First-principles data

zinc-blende GeSi [F-43m]
functional: strained cells' levels (r2SCAN, without spin-orbit coupling)
deformation potential constant E_1 for electrons: 3.5 eV